First-principles data

ZrCrIr6 (P4/mmm) (on the lattice of VCrIr6) was studied in PBEsol+DMFT, where its Sommerfeld coefficient γ equals 16.496 mJ/(mol K²). Within PBEsol+DMFT, Cu$_{5}$Ni (C2/m) is found to have a Sommerfeld coefficient γ of 7.782 mJ/(mol K²). the Al$_{3}$NiY$_{3}$Ge$_{2}$ (10$\bar{1}$0) surface (P$\bar{6}$2m) (6.0 Å film) was studied in PBEsol+DMFT, where its Sommerfeld coefficient γ equals 7.335 mJ/(mol K²). Within PBEsol+DMFT, AlNiO$_{4}$ (Pmmm) is found to have a Sommerfeld coefficient γ of 9.240 mJ/(mol K²). Cu$_{2}$AgCo$_{2}$ (R$\bar{3}$m) was studied in PBEsol+DMFT, where its Sommerfeld coefficient γ equals 75.65 mJ/(mol K²). Within PBEsol+DMFT, NbTa$_{3}$C$_{5}$ (Cm) is found to have a Sommerfeld coefficient γ of 7.704 mJ/(mol K²). Within PBEsol+DMFT, the Ni$_{3}$Rh (100) surface (I4/mmm) (3.5 Å film) is found to have a Sommerfeld coefficient γ of 86.92 mJ/(mol K²). Sc4FeCo3 (I4/mmm) was studied in PBEsol+DMFT, where its Sommerfeld coefficient γ equals 12.480 mJ/(mol K²). Within PBEsol+DMFT, Nb2AlN (R-3m) is found to have a Sommerfeld coefficient γ of 6.820 mJ/(mol K²). Co$_{3}$Si (P6$_{3}$/mmc) (+3% uniaxial strain along [0001]) was studied in PBEsol+DMFT, where its Sommerfeld coefficient γ equals 20.604 mJ/(mol K²). Sn$_{2}$Co$_{2}$Pd (Pmma) was studied in PBEsol+DMFT, where its Sommerfeld coefficient γ equals 16.600 mJ/(mol K²). VTaB$_{4}$ (P6/mmm) (on the lattice of ScVB4) was studied in PBEsol+DMFT, where its Sommerfeld coefficient γ equals 8.772 mJ/(mol K²). Within PBEsol+DMFT, Z phase (CrNbN) (-0.8% biaxial strain in the (100) plane) is found to have a Sommerfeld coefficient γ of 3.096 mJ/(mol K²). CoHf$_{2}$Si$_{2}$ (C2/m) was studied in PBEsol+DMFT, where its Sommerfeld coefficient γ equals 8.685 mJ/(mol K²). Ti$_{4}$VS$_{6}$Se$_{4}$ (P3m1) was studied in PBEsol+DMFT, where its Sommerfeld coefficient γ equals 27.25 mJ/(mol K²). Within PBEsol+DMFT, CuNb$_{3}$ (Pm$\bar{3}$n) is found to have a Sommerfeld coefficient γ of 16.612 mJ/(mol K²). Within PBEsol+DMFT, Ni$_{2}$Mg (Pnma) is found to have a Sommerfeld coefficient γ of 10.323 mJ/(mol K²). A (010) thin film of MoTaSi (about 12 Å thick ({100} on the underlying tetragonal axes), with Nb for the outermost Ta) was studied in PBEsol+DMFT, where its Sommerfeld coefficient γ equals 5.988 mJ/(mol K²). IrTi$_{2}$Si$_{2}$ (Immm) was studied in PBEsol+DMFT, where its Sommerfeld coefficient γ equals 11.915 mJ/(mol K²). Within PBEsol+DMFT, CrRh4 (I4/m) (-1% uniaxial strain along [100]) is found to have a Sommerfeld coefficient γ of 32.400 mJ/(mol K²). Within PBEsol+DMFT, Ta10CoIr (C2/m) is found to have a Sommerfeld coefficient γ of 25.78 mJ/(mol K²). Within PBEsol+DMFT, NiW$_{4}$ (I4/m) (-3% biaxial strain in the (001) plane) is found to have a Sommerfeld coefficient γ of 9.815 mJ/(mol K²). Within PBEsol+DMFT, Pd$_{2}$TaHf$_{3}$ (P4mm) is found to have a Sommerfeld coefficient γ of 6.066 mJ/(mol K²). Ti6Y2N (P-3m1) (at 3 GPa) was studied in PBEsol+DMFT, where its Sommerfeld coefficient γ equals 22.167 mJ/(mol K²).